First-principles data

According to r²SCAN+rVV10, KIn₂PuBr₆ in R3, rhombohedral has a separation of the two highest valence bands in the VBM spin channel of 0.15 eV and an energy separation between the spin-up and spin-down valence-band maxima of 0.66 eV.